| compound | symmetry | functional | result |
|---|---|---|---|
| Ni2GeAs | No. 166 | r²SCAN+rVV10 | volume of the conventional unit cell (hexagonal axes) 365.0 Å³; number of formula units Z 6 |
| GdPr2Ni9 | No. 166 | PBE+U | unit-cell volume (hexagonal axes, 36 atoms) 540.7 Å³ |
| Mg2Sn3Ge3O8 | No. 6 | PBEsol | unit cell volume (16 atoms) 226.3 Å³ |
| Al2NP | P3m1 | PBEsol | unit cell volume 120.2 Å³; number of atoms in the cell 8 |
| Ga4Br3Cl | No. 8 | HSE06+D3(BJ) | unit cell volume 445.4 Å³; number of formula units Z 2; volume per atom 27.84 Å³ |
| Rb2HfCl6 | No. 148 | PET-OMat-S (machine-learned potential) | unit cell volume (hexagonal axes) 849.8 Å³; number of atoms in the cell 27 |
| KMgCdInSe2S2 | No. 5 | HISS | unit cell volume 450.2 Å³; number of atoms in the cell 16; volume per atom 28.14 Å³ |
| ZnInGe | F-43m | r²SCAN | unit-cell volume (12 atoms) 268.3 Å³ |
| Zn2GeO4 | No. 122 | PBEsol | unit cell volume (28 atoms) 336.6 Å³ |
| Ti2AuH2 | I4/mmm | PBEsol | unit cell volume 106.9 Å³; number of formula units Z 2 |
| LiMgPO4 | Pnma | HSEsol | cell volume V 273.8 Å³; number of formula units Z 4 |
| HgZn2 | P6/mmm | r²SCAN+rVV10 | volume of the unit cell (3 atoms) 53.82 Å³ |
| K2Pb2Ge2O7 | No. 147 | r²SCAN | unit-cell volume (13 atoms) 229.4 Å³ |
| LiNbO3-type LiTaO3 | - | PET-MAD-S 1.6 (machine-learned potential) | unit cell volume (hexagonal axes, Z = 6) 314.1 Å³; volume per atom 10.47 Å³ |
| Sc8Bi3SbS4 | Fmm2 | PBEsol | unit-cell volume (Z = 4) 1375 Å³ |
| rock-salt ScBi | No. 225 | PBEsol | cell volume (Z = 4) 209.1 Å³ |
| ZrVSi2 | No. 47 | PBE | unit cell volume (4 atoms) 62.33 Å³ |
| CsCuGaAt5 | No. 143 | r²SCAN+rVV10 | unit cell volume (8 atoms) 333.2 Å³ |
| FrTl2NbSe2S2 | Fmm2 | PBEsol | volume of the conventional unit cell 1011 Å³; number of atoms in the cell 32 |
| AlSiCN | No. 156 | MS2 | cell volume V 41.80 Å³; number of formula units Z 1 |
| CsCl-type CoFe | - | PBEsol | unit cell volume 21.95 Å³; number of formula units Z 1 |
| LuI3 | No. 176 | rev-vdW-DF2 | cell volume V 331.0 Å³; number of atoms in the cell 8 |
| CaBGeN | No. 129 | optB88-vdW | volume of the unit cell (8 atoms) 115.7 Å³ |
| Na3InO3 | No. 2 | PBE | cell volume V (14 atoms) 216.7 Å³ |
| Mn4Bi3As | No. 187 | r²SCAN | conventional cell volume (Z = 1) 181.4 Å³ |
| zinc-blende HfC | F-43m | PBEsol | cell volume (Z = 4) 124.6 Å³; volume per atom 15.58 Å³ |
| delta-Y2S3 | - | r²SCAN | unit cell volume (Z = 6) 717.3 Å³; volume per atom 23.91 Å³ |
| PuCu2Si2 | No. 139 | r²SCAN | cell volume V (Z = 2) 158.3 Å³ |
| WTaCSi | R3m | MACE-MPA-0 (machine-learned potential) | conventional cell volume (hexagonal axes) 160.4 Å³; number of atoms in the cell 12 |
| PtGe | F-43m | PBE | unit cell volume (Z = 4) 178.3 Å³; volume per atom 22.28 Å³ |
| TaTiN | No. 157 | PBEsol | unit cell volume (9 atoms) 112.5 Å³ |
| Hg2SnSiAs4 | No. 82 | r²SCAN | volume of the conventional unit cell 420.0 Å³; number of formula units Z 2 |